Simulation summary

orthorhombic lithium thioindate / r2SCAN (remark: signs depend on the cell's orientation) / piezoelectric tensor component e15 -0.17 C/m2 / piezoelectric tensor component e24 -0.14 C/m2 / piezoelectric tensor component e31 -0.17 C/m2 / piezoelectric tensor component e32 -0.21 C/m2 / piezoelectric tensor component e33 0.37 C/m2
ordered Ge₀.₁₂₅Si₀.₈₇₅ in #215 / r2SCAN (remark: signs depend on the cell's orientation) / piezoelectric tensor component e14 0.01 C/m2
Li₂SeO₄·H₂O in #4 / r2SCAN (remark: signs depend on the cell's orientation) / piezoelectric tensor component e14 -0.08 C/m2 / piezoelectric tensor component e16 0.01 C/m2 / piezoelectric tensor component e21 -0.23 C/m2 / piezoelectric tensor component e22 -0.76 C/m2 / piezoelectric tensor component e23 -0.13 C/m2 / piezoelectric tensor component e25 -0.03 C/m2
TiGeO₄ in #119 / r2SCAN (remark: signs depend on the cell's orientation) / piezoelectric tensor component e15 -0.15 C/m2 / piezoelectric tensor component e31 -0.68 C/m2
MnInTeO₆ in #7 / r2SCAN+U and HSE06 (remark: signs depend on the cell's orientation) / piezoelectric tensor component e11 -0.10 C/m2 / piezoelectric tensor component e12 0.04 C/m2 / piezoelectric tensor component e13 -0.17 C/m2 / piezoelectric tensor component e15 -0.15 C/m2 / piezoelectric tensor component e24 -0.10 C/m2 / piezoelectric tensor component e26 -0.32 C/m2
La₄As₂O₃S₆ in #45 / r2SCAN (remark: signs depend on the cell's orientation) / piezoelectric tensor component e15 0.13 C/m2 / piezoelectric tensor component e24 0.03 C/m2 / piezoelectric tensor component e31 0.08 C/m2 / piezoelectric tensor component e32 0.12 C/m2 / piezoelectric tensor component e33 -0.02 C/m2
Sr-Mg-Bi compound Sr₂MgBi₂ in #36 / r2SCAN+rVV10 and r2SCAN (remark: signs depend on the cell's orientation) / piezoelectric tensor component e15 -0.03 C/m2 / piezoelectric tensor component e24 -0.19 C/m2 / piezoelectric tensor component e31 0.03 C/m2 / piezoelectric tensor component e32 -0.45 C/m2 / piezoelectric tensor component e33 0.62 C/m2
K-Ga compound KGa₃ in #119 / r2SCAN (remark: signs depend on the cell's orientation) / piezoelectric tensor component e15 0.12 C/m2 / piezoelectric tensor component e31 -0.01 C/m2
manganese indium aluminum selenide (MnInAlSe₄) in #82 / r2SCAN+rVV10 and HSE06 (remark: signs depend on the cell's orientation) / piezoelectric tensor component e14 0.17 C/m2 / piezoelectric tensor component e15 0.03 C/m2 / piezoelectric tensor component e31 0.03 C/m2 / piezoelectric tensor component e36 0.19 C/m2
copper magnesium gallium selenide (CuMg₂GaSe₄) in #121 / r2SCAN (remark: signs depend on the cell's orientation) / piezoelectric tensor component e14 -0.16 C/m2 / piezoelectric tensor component e36 -0.09 C/m2
ordered Hg₀.₅Zn₀.₅Se in #31 / r2SCAN+rVV10 and r2SCAN (remark: signs depend on the cell's orientation) / piezoelectric tensor component e15 0.23 C/m2 / piezoelectric tensor component e24 -0.29 C/m2 / piezoelectric tensor component e31 0.26 C/m2 / piezoelectric tensor component e32 -0.21 C/m2 / piezoelectric tensor component e33 -0.07 C/m2
BaLa₄Si₃O₁₃ in #173 / r2SCAN (remark: signs depend on the cell's orientation) / piezoelectric tensor component e14 0.37 C/m2 / piezoelectric tensor component e15 0.27 C/m2 / piezoelectric tensor component e31 0.10 C/m2 / piezoelectric tensor component e33 -0.19 C/m2
manganese tin oxide (Mn₃SnO₈) in #186 / r2SCAN+U and HSE06 (remark: signs depend on the cell's orientation) / piezoelectric tensor component e15 0.22 C/m2 / piezoelectric tensor component e31 0.32 C/m2 / piezoelectric tensor component e33 -0.19 C/m2
NH₄V(NH₃)O(PO₄) in #4 / r2SCAN+U+rVV10 and HSE06 (remark: signs depend on the cell's orientation) / piezoelectric tensor component e14 -0.06 C/m2 / piezoelectric tensor component e16 0.17 C/m2 / piezoelectric tensor component e21 0.26 C/m2 / piezoelectric tensor component e22 0.15 C/m2 / piezoelectric tensor component e23 0.13 C/m2 / piezoelectric tensor component e25 0.00 C/m2
Cu2CdSiTeSe3 in Cm / r2SCAN (remark: signs depend on the cell's orientation) / piezoelectric tensor component e31 0.01 C/m2 / piezoelectric tensor component e32 -0.06 C/m2 / piezoelectric tensor component e33 0.04 C/m2 / piezoelectric tensor component e35 -0.02 C/m2
BaAgAuSnSe₄ in #5 / r2SCAN+rVV10 and r2SCAN (remark: signs depend on the cell's orientation) / piezoelectric tensor component e34 0.09 C/m2 / piezoelectric tensor component e36 0.09 C/m2
Mg₂MoO₄(SeO₃) in #4 / r2SCAN (remark: signs depend on the cell's orientation) / piezoelectric tensor component e14 -0.11 C/m2 / piezoelectric tensor component e16 0.03 C/m2 / piezoelectric tensor component e21 0.00 C/m2 / piezoelectric tensor component e22 0.34 C/m2 / piezoelectric tensor component e23 0.12 C/m2 / piezoelectric tensor component e25 -0.11 C/m2
wurtzite beryllium sulfide / r2SCAN (remark: signs depend on the cell's orientation) / piezoelectric tensor component e15 0.09 C/m2 / piezoelectric tensor component e31 0.09 C/m2 / piezoelectric tensor component e33 -0.31 C/m2
calcium zinc arsenide (Ca₂ZnAs₂) in #36 / r2SCAN (remark: signs depend on the cell's orientation) / piezoelectric tensor component e15 -0.05 C/m2 / piezoelectric tensor component e24 -0.34 C/m2 / piezoelectric tensor component e31 -0.02 C/m2 / piezoelectric tensor component e32 -0.60 C/m2 / piezoelectric tensor component e33 0.86 C/m2
GeSiON₂ in #8 / r2SCAN (remark: signs depend on the cell's orientation) / piezoelectric tensor component e31 -0.05 C/m2 / piezoelectric tensor component e32 -0.18 C/m2 / piezoelectric tensor component e33 0.32 C/m2 / piezoelectric tensor component e35 0.00 C/m2
Zn(NH₃)CO₃ in #33 / r2SCAN+rVV10 and r2SCAN (remark: signs depend on the cell's orientation) / piezoelectric tensor component e15 -0.18 C/m2 / piezoelectric tensor component e24 0.06 C/m2 / piezoelectric tensor component e31 -0.28 C/m2 / piezoelectric tensor component e32 0.03 C/m2 / piezoelectric tensor component e33 -0.18 C/m2